Computed values

r2SCAN+D3(BJ)-ATM gives TiAl2 intermetallic (Cmmm) a volume of the conventional unit cell of 186.2 Å³ and a number of atoms in the cell of 12.

r2SCAN+U predicts that NiP3O9 (Pbcm) has a volume of the conventional unit cell (Z = 4) of 741.0 Å³.

r2SCAN+rVV10 gives ordered MnI0.5Br0.5Cl (R3m) a volume of the conventional unit cell (hexagonal axes, 18 atoms) of 471.4 Å³.

DFT (r2SCAN) predicts that Ag8Cu intermetallic (C2/m) has a volume of the conventional unit cell (18 atoms) of 300.6 Å³.